{"formula": "MnInCrO4", "sg": "Imma, no. 74", "case": "calculated at 300 K", "xc": "r2SCAN+U", "frequency below which heat is carried in 100 nm grains (50%) [cm-1]": 88, "frequency below which heat is carried in 100 nm grains (90%) [cm-1]": 247}
{"formula": "GdOBr", "sg": "P4/nmm", "case": "at 300 K", "xc": "r2SCAN+rVV10", "frequency below which heat is carried in 100 nm grains (50%) [cm-1]": 80, "frequency below which heat is carried in 100 nm grains (90%) [cm-1]": 413}
{"formula": "trigonal Se", "case": "calculated at 300 K", "xc": "r2SCAN+rVV10", "frequency below which heat is carried in 100 nm grains (50%) [cm-1]": 45, "frequency below which heat is carried in 100 nm grains (90%) [cm-1]": 123}
{"formula": "51R-SiC", "case": "calculated at 300 K", "xc": "r²SCAN", "frequency below which heat is carried in 100 nm grains (50%) [cm-1]": 298, "frequency below which heat is carried in 100 nm grains (90%) [cm-1]": 461}
{"formula": "HfGeO4", "sg": "I41/amd, no. 141", "case": "calculated at 300 K", "xc": "r²SCAN", "frequency below which heat is carried in 100 nm grains (50%) [cm-1]": 97, "frequency below which heat is carried in 100 nm grains (90%) [cm-1]": 270}
{"formula": "Sr3(BO3)2", "sg": "R-3c, no. 167", "case": "calculated at 300 K", "xc": "r²SCAN", "frequency below which heat is carried in 100 nm grains (50%) [cm-1]": 111, "frequency below which heat is carried in 100 nm grains (90%) [cm-1]": 308}
{"formula": "orthorhombic Ca2Sn", "case": "calculated at 600 K", "xc": "r²SCAN", "frequency below which heat is carried in 100 nm grains (50%) [cm-1]": 47, "frequency below which heat is carried in 100 nm grains (90%) [cm-1]": 120}
{"formula": "Bi4Ta2O11", "sg": "P-1, no. 2", "case": "calculated at 300 K", "xc": "r²SCAN", "frequency below which heat is carried in 100 nm grains (50%) [cm-1]": 44, "frequency below which heat is carried in 100 nm grains (90%) [cm-1]": 330}
{"formula": "Zn2GaTaN4", "sg": "Pmn21, no. 31", "case": "calculated at 300 K", "xc": "r²SCAN", "frequency below which heat is carried in 100 nm grains (50%) [cm-1]": 95, "frequency below which heat is carried in 100 nm grains (90%) [cm-1]": 173}
{"formula": "O'3-NaMnO2", "case": "calculated at 600 K", "xc": "r2SCAN+U", "frequency below which heat is carried in 100 nm grains (50%) [cm-1]": 178, "frequency below which heat is carried in 100 nm grains (90%) [cm-1]": 482}
{"formula": "Li4OsH6", "sg": "R-3c, no. 167", "case": "calculated at 300 K", "xc": "r²SCAN", "frequency below which heat is carried in 100 nm grains (50%) [cm-1]": 66, "frequency below which heat is carried in 100 nm grains (90%) [cm-1]": 187}
{"formula": "Ba3(VO)2(PO4)4", "sg": "P-1, no. 2", "case": "calculated at 300 K", "xc": "r²SCAN", "frequency below which heat is carried in 100 nm grains (50%) [cm-1]": 74, "frequency below which heat is carried in 100 nm grains (90%) [cm-1]": 427}
{"formula": "Ba5Pt2O9", "sg": "P321, no. 150", "case": "calculated at 300 K", "xc": "r²SCAN", "frequency below which heat is carried in 100 nm grains (50%) [cm-1]": 43, "frequency below which heat is carried in 100 nm grains (90%) [cm-1]": 163}